{"formula": "VFe2Ge", "sg": "I4/mmm, no. 139", "xc": "PBEsol", "conventional cell volume [Å³]": 90.32, "number of formula units Z": 2}